r2SCAN meta-GGA predicts that B11 TiAu [P4/nmm] has a Ti 3d PDOS at EF (states/eV/Ti atom) of 0.66 and an Au 5d PDOS at EF (states/eV/Au atom) of 0.050.
r2SCAN shifted to the HSE06 gap predicts that Ba3P6O6N8 [No. 147] has a n(E ⊥ c) at 589 nm of 1.90 and a refractive index along the c axis at 589 nm of 1.89.